Simulation summary

Within r²SCAN, Ba3Tm2OsO9 (P-3m1) is found to have an energy above the convex hull of 0.0 meV/atom, a DOS at E_F of 0.38 per eV per atom, a γ_bare of 13.3 mJ/(mol K²), a ρ_calc of 8.03 g/cc, a total magnetic moment μ_tot excluding 4f electrons of 2 μB per formula unit and a DFT+SOC formation energy of -2.966 eV atom⁻¹.